CrFeTeO6 (P42nm), start: r²SCAN / DFT (r²SCAN) / band gap of the r2SCAN run from which G0W0 starts 0.98 eV
HoAlO3 (Pnma) / derived from DFT (r²SCAN) (remark: 4f levels left out) / band gap of the r2SCAN run from which G0W0 starts 6.55 eV